First-principles data

AlF6NaTl2 [Fm-3m, No. 225] by HSE06+BSE => BSE refractive index at 589 nm 1.891
3R-S2Ta, +2% biaxial strain in (0001), no Poisson relaxation by rev-vdW-DF2 => N(E) within ~0.2 eV of EF 0.831 states/eV per atom, mean Fermi velocity ⟨vF⟩ 2.469 10⁵ m/s, elastic strain energy 13.07 meV atom⁻¹, mean in-plane stress σ∥ (positive = tensile) 5.190 GPa
monoclinic HfO2 [P2_1/c, No. 14], substitutional nitrogen impurity at the oxygen site next to a substitutional magnesium impurity at the hafnium site by PBE0 (remark: the host may rearrange around Mg_Hf–N_O(+5); Mg_Hf–N_O(+5) may not be converged; Mg_Hf–N_O(+3) has rearranged away from the named sites) => (5+/3+) CTL above the VBM 0.64 eV
CsF4KTl2 [P2/m, No. 10] by HSE => calculated bandgap 4.05 eV
GaInO4Zn [R3m, No. 160], -4.5% axial strain along [11-20] at fixed cross-section by r²SCAN => lowest optical-branch frequency at the BZ center (negative for an imaginary mode) 83.78 cm-1, ⟨ε∞⟩ 3.985, zero-frequency electronic refractive index (directional average) 1.996 [experiment: unstrained GaInO4Zn (phase not stated): electronic permittivity 3.6]
AlTaV [Imma, No. 74] by r²SCAN => elastic tensor component C44 145 GPa, elastic tensor component C55 118 GPa, elastic tensor component C66 112 GPa
AlCsS4Th [P2_1/m, No. 11] by r2SCAN+rVV10 => me* 1.80 m_e
Ba2CuSe3 [Immm, No. 71] by r²SCAN => lowest optical-branch frequency at the BZ center (negative for an imaginary mode) 52.11 cm-1
Br7Mn2Rb3 [I4/mmm, No. 139] by r2SCAN+U+rVV10 => heat of formation -1.64 eV/atom
Ge2LaPd4Y [P-6m2, No. 187] by r²SCAN => dip position in the reflection spectrum 530 nm, reflectivity at the dip wavelength 29 %
HfSnPtSe6 [R3], -1.2% biaxial strain in the (0001) plane by r2SCAN+D3(BJ) => cell length a 6.396 Å, c lattice constant 18.69 Å, mass per unit volume 7.268 g/cc, average nearest-neighbor distance ⟨dNN⟩ 2.562 Å, shortest Pt–neighbor distance in the first coordination shell 2.528 Å, longest Pt bond length in the first coordination shell 2.530 Å
AgAuBaSiTe4 [C2, No. 5] by r2SCAN+rVV10 => Ag 4d orbital occupancy per atom 9.9, mean energy of the filled silver 4d states measured from the valence band edge -4.46 eV, Ba 5p orbital occupancy per atom 6.0, mean energy of the filled barium 5p states measured from the valence band edge -14.20 eV, Au 5d orbital occupancy per atom 9.7, mean energy of the filled gold 5d states measured from the valence band edge -4.17 eV
Fe7Al8 [C2221] by PBEsol+DMFT at 600 K with a fixed double counting => magnetic-ion share of the DMFT DOS at the gap edge where that share is smaller (0 if gapless or if a wide band sets the gap) 0.00 %
BiCa4SSb [I4mm, No. 107] by r2SCAN+rVV10 => elastic tensor component C11 104 GPa, elastic tensor component C12 4.3 GPa, elastic tensor component C13 16.6 GPa, elastic tensor component C33 100 GPa, elastic tensor component C44 19.3 GPa, elastic tensor component C66 17.0 GPa
Ga3HfZr5 [P6_3/mcm, No. 193] by r²SCAN => average QTAIM charge of Hf 0.51 e, average QTAIM charge of Zr 0.83 e, average QTAIM charge of Ga -1.55 e
La5Sn2P2 [Cmce] by r2SCAN+rVV10 => CIELAB lightness L* 69, colour parameter a* 2, color parameter b* -3, chroma C* 4